Computed values

According to SG4, Ag3AsSe4 (space group P-43m, No. 215) has a unit cell volume (Z = 1) of 202.1 Å³.
According to PBE, ScIn2AlN4 (space group P4mm, No. 99) has a unit cell volume of 93.67 Å³ and a number of formula units Z of 1.